1. Ca2O6TaV (P2_1/c, #14): r2SCAN+U volume of the conventional unit cell 233.2 Å³, number of atoms in the cell 20
2. C3NbTi5 (P31m, #157): HSEsol unit cell volume 116.0 Å³, number of atoms in the cell 9
3. MgNSc3 (Cm, #8): DFT-r2SCAN cell volume (Z = 4) 382.6 Å³
4. Mo2Si (I4/mmm, #139): PET-MAD-S 1.6 (machine-learned potential) unit cell volume (6 atoms) 86.45 Å³
5. AgAl2Pr (R-3m, #166): DFT-r2SCAN conventional cell volume (hexagonal axes, Z = 9) 748.1 Å³
6. SiTi5 (Cmmm, #65): DFT-HSE06 volume of the conventional unit cell 192.7 Å³, number of formula units Z 2, volume per atom 16.06 Å³
7. ordered Sn0.25Ge1.75Te (Cm, #8): rVV10 cell volume 724.9 Å³, number of atoms in the cell 24
8. Cr5N7W2 (P-6m2, #187): DFT-r2SCAN unit cell volume (14 atoms) 122.6 Å³